Simulation summary

[DFT-r2SCAN] Gd2Sc2Tl2O [I4/mmm, no. 139]: net magnetic moment = 0.00 μB/atom
[DFT-HSE06] Cr2MoTe6 [C2/m, no. 12] (remark: doubtful): net magnetic moment = 0.44 μB/atom
[DFT-r2SCAN] LiEu2H4 [I4/mmm, no. 139]: net magnetic moment = 2.14 μB/atom
[DFT-r2SCAN] Sr2InTiS5 [Cmc21, no. 36]: net magnetic moment = 0.00 μB/atom
[r²SCAN+U] MnSiO3 [C2/c, no. 15]: net magnetic moment = 0.00 μB/atom
[DFT-r2SCAN] NaNbN2 [P2/c, no. 13]: net magnetic moment = 0.00 μB/atom
[r²SCAN+rVV10] Cs2Cd2Te3 [P41212, no. 92]: net magnetic moment = 0.00 μB/atom
[DFT-r2SCAN] Sr3RuFe2S9 [P-3m1, no. 164]: net magnetic moment = 0.78 μB/atom
[r²SCAN+rVV10] GdBiO2I2 [P4mm, no. 99]: net magnetic moment = 0.00 μB/atom
[DFT-r2SCAN] Ca3Al2Si2 [Immm, no. 71]: net magnetic moment = 0.00 μB/atom
[DFT-r2SCAN] FePtCu2 [I4/mmm, no. 139]: net magnetic moment = 0.89 μB/atom
[DFT-PBEsol] Ba2SrEuPd4Zn4 [C2/m, no. 12]: net magnetic moment = 0.58 μB/atom
[r²SCAN+U] Tl3PbNi2F9 [P-3m1, no. 164]: net magnetic moment = 0.00 μB/atom
[DFT-r2SCAN] Sc2In [P63/mmc, no. 194]: net magnetic moment = 0.31 μB/atom
[DFT-r2SCAN] RhIrAs [F-43m, no. 216]: net magnetic moment = 0.00 μB/atom
[r²SCAN+rVV10] SrAg2IrCl8 [P2/m, no. 10]: net magnetic moment = 0.00 μB/atom
[r²SCAN+rVV10] LiBa3LaTeO8 [Cmcm]: net magnetic moment = 0.00 μB/atom
[DFT-r2SCAN] Ba2ScCrN4 [P-1, no. 2]: net magnetic moment = 0.00 μB/atom
[DFT-r2SCAN] K4(S2)(CO3) [Amm2, no. 38]: net magnetic moment = 0.00 μB/atom
[DFT-r2SCAN] Cs2CuCl2F4 [I4/mmm]: net magnetic moment = 0.00 μB/atom
[DFT-r2SCAN] RhIrSi2 [P21/m, no. 11]: net magnetic moment = 0.00 μB/atom
[r²SCAN+U] Sr2CoReO6 [P21/c, no. 14]: net magnetic moment = 0.20 μB/atom
[DFT-PBEsol] WTi2S6 [P-31m, no. 162]: net magnetic moment = 0.14 μB/atom
[DFT-r2SCAN] CaIn4Pb4 [I4/mmm, no. 139]: net magnetic moment = 0.00 μB/atom